DFT results

Formula, Space group, Theory, Result
Ga4 Nb1 Ti5, P4/mmm, DFT (r2SCAN), unscreened Drude plasma frequency ħω_p 3.01 eV; smallest principal Drude plasma energy ħω_p 1.07 eV; energy of the lowest-lying plasmon 17.59 eV; plasmonic FOM (−Re ε/Im ε) at 633 nm 0.08; solar-weighted absorptance of an optically thick sample 42 %; visible transmittance T_vis at a film thickness of 10 nm 21 %
ordered BaS₀.₅Se₀.₅, R3̄m, PET-OMAD-S (machine-learned potential), G_VRH 22.03 GPa; Hill Young's modulus E_H 55.99 GPa; elastic tensor component C11 68.54 GPa; elastic tensor component C12 22.89 GPa; elastic tensor component C13 31.00 GPa; elastic tensor component C33 59.96 GPa